1. TiTaNb2N4 [P4mm], at the lattice parameters of HfTaNb2N4: PBEsol+DMFT (remark: doubtful: differences from other cells or methods may come from unequal k-meshes, smearings or other settings) electronic specific heat coefficient 9.776 mJ/(mol K²)
2. Al3NiRu [P3m1]: PBEsol+DMFT electronic specific heat coefficient 9.210 mJ/(mol K²)
3. Ta5Cr3 [P4/mmm]: PBEsol+DMFT electronic specific heat coefficient 26.928 mJ/(mol K²)
4. Mn3GeC [I4/mcm]: PBEsol+DMFT electronic specific heat coefficient 63.25 mJ/(mol K²)
5. TiCoNi2 [P4/mmm], under biaxial strain of -1% in the (001) plane: PBEsol+DMFT electronic specific heat coefficient 21.056 mJ/(mol K²)
6. MnNiZn6 [I4/mmm], under 12 GPa: PBEsol+DMFT electronic specific heat coefficient 9.080 mJ/(mol K²)
7. Pt3Ni2Al [Cmmm], (010) surface, 5.8 Å film: PBEsol+DMFT electronic specific heat coefficient 55.812 mJ/(mol K²)
8. ZrRuSb [F-43m]: PBEsol+DMFT electronic specific heat coefficient 10.167 mJ/(mol K²)
9. Ti4As5 [I4/m]: PBEsol+DMFT electronic specific heat coefficient 9.594 mJ/(mol K²)
10. TaMo3S7Se [P3m1]: PBEsol+DMFT electronic specific heat coefficient 6.01 mJ/(mol K²)
11. VSe2 [Pnma]: PBEsol+DMFT electronic specific heat coefficient 17.436 mJ/(mol K²)
12. (100) RhPd4Ni4 surface [I4/mmm], 7.9 Å slab: PBEsol+DMFT electronic specific heat coefficient 106.20 mJ/(mol K²)
13. Ti2InN [R-3m]: PBEsol+DMFT electronic specific heat coefficient 7.880 mJ/(mol K²)
14. (10-10) layered LiMoO2 surface [R-3m], 4.8 Å slab: PBEsol+DMFT electronic specific heat coefficient 3.060 mJ/(mol K²)
15. V2Co4PtGeSi4 [I4mm], at 2.5 GPa: PBEsol+DMFT electronic specific heat coefficient 49.81 mJ/(mol K²)
16. Hf2Pt3Ni3 [Pmmm]: PBEsol+DMFT electronic specific heat coefficient 4.664 mJ/(mol K²)
17. Ti3Cu2AgS8 [R-3m]: PBEsol+DMFT electronic specific heat coefficient 17.28 mJ/(mol K²)
18. ordered TiIn0.5Al0.5 [P4/mmm], under biaxial strain of -0.8% in the (100) plane: PBEsol+DMFT electronic specific heat coefficient 5.684 mJ/(mol K²)
19. ScCoC2 [Amm2]: PBEsol+DMFT electronic specific heat coefficient 4.812 mJ/(mol K²)
20. (11-20) VPdS2 surface [P-6m2], 7.7 Å slab: PBEsol+DMFT electronic specific heat coefficient 9.956 mJ/(mol K²)
21. Ru2Co3Ni [P3m1]: PBEsol+DMFT electronic specific heat coefficient 70.38 mJ/(mol K²)
22. ZrNb3Ti2Ge4 [Amm2]: PBEsol+DMFT electronic specific heat coefficient 9.59 mJ/(mol K²)
23. (111) Mn8N surface [Fm-3m], 4.1 Å slab: PBEsol+DMFT electronic specific heat coefficient 104.58 mJ/(mol K²)
24. La4CuO7 [C2/m], under 20 GPa: PBEsol+DMFT electronic specific heat coefficient 2.34 mJ/(mol K²)
25. (100) CaNiPN surface [P4/nmm], 9.0 Å slab: PBEsol+DMFT electronic specific heat coefficient 2.928 mJ/(mol K²)
26. NbP2 [C2/m]: PBEsol+DMFT electronic specific heat coefficient 0.303 mJ/(mol K²)
27. La3RhAl3Sn2 [P-62m]: PBEsol+DMFT electronic specific heat coefficient 5.958 mJ/(mol K²)
28. cubic Laves phase ScCo2: PBEsol+DMFT electronic specific heat coefficient 9.939 mJ/(mol K²) [experiment: Sommerfeld coefficient 24.39 mJ/(mol K²) (MgCu2 type)]
29. α-VIr: PBEsol+DMFT electronic specific heat coefficient 4.736 mJ/(mol K²)
30. TiAl8 [I4/mmm]: PBEsol+DMFT electronic specific heat coefficient 13.977 mJ/(mol K²)
31. VSn3Se8 [P-3m1], under biaxial strain of -1.5% in the (0001) plane: PBEsol+DMFT electronic specific heat coefficient 46.33 mJ/(mol K²)
32. ScPdAs2 [P4/nmm]: PBEsol+DMFT electronic specific heat coefficient 5.224 mJ/(mol K²)